| Crystal | Space group | Case | Theory | Remark | Result |
|---|---|---|---|---|---|
| monoclinic PdPt₂Ga₂ | #12 | - | r2SCAN meta-GGA | - | spectral reflectance R(λ) at 450 nm 52 %; spectral reflectance R(λ) at 550 nm 56 %; spectral reflectance R(λ) at 633 nm 61 %; spectral reflectance R(λ) at 650 nm 62 % |
| tetragonal CsK₃S₂ | #115 | - | r²SCAN+rVV10 | - | nearest-neighbour K–S distance 3.21 Å; nearest-neighbour Cs–S distance 3.35 Å |
| LuPtP | P-6m2 | - | DFT (PBEsol) | - | lowest optical-branch frequency at the BZ center (negative for an imaginary mode) 54.40 cm⁻¹ |
| trigonal RbSrPuBr₆ | #163 | - | r²SCAN+U | - | calculated lowest direct bandgap 2.01 eV; calculated Eg^SOC 1.86 eV |
| tetragonal SrCu₂GeSi | #107 | (103)-oriented surface, Cu termination above Si | r2SCAN meta-GGA | - | work function 3.55 eV |
| Ti2Fe4Al3 | P-3m1 | - | r2SCAN meta-GGA | - | mean Ti Bader volume 9.5 Å^3; mean Fe Bader volume 17.4 Å^3; mean Al Bader volume 8.1 Å^3 |
| rhombohedral BaGe₇P₁₂ | #148 | - | r2SCAN meta-GGA | - | E_hull 0.0 meV/atom; crystal binding energy relative to isolated atoms 3.71 eV per atom; density 3.87 g cm⁻³ |
| α-quartz SiO₂ | #154 | substitutional magnesium impurity at the silicon site complexed with hydrogen in an interstitial position (Mg(Si)–Hᵢ) | HSE06 hybrid DFT | Mg_Si–H_i(-3) is lower with its parts further apart; the host may rearrange around Mg_Si–H_i(-3); Mg_Si–H_i(-3) may not be converged | pair binding energy (energy cost of separating the pair) for (Mg(Si)-Hᵢ) (q = -3) formed from Mg(Si) (q = -2) + Hᵢ (q = -1) -1.38 eV |
| triclinic P₂TeO₇ | #2 | - | r²SCAN+rVV10 | - | maximum phonon wavenumber 1246 cm⁻¹; highest LO phonon frequency at Γ 1246 cm⁻¹; first moment of the normalized phonon density of states 500 cm⁻¹; first-moment Debye temperature 959 K; maximum phonon gap 129 cm⁻¹; energy of zero-point lattice vibrations 93.0 meV/atom |
| cubic NiPtF₆ | #225 | - | r²SCAN+U | - | maximum sphere-projected spin moment 1.74 μB |
| orthorhombic Ti₂Ni₂Sn | #65 | - | r2SCAN meta-GGA | - | density of states at the Fermi level 0.55 per eV per atom |
| Hf5N2 | C2/c | (112) surface | r²SCAN+rVV10 | - | work function 4.04 eV |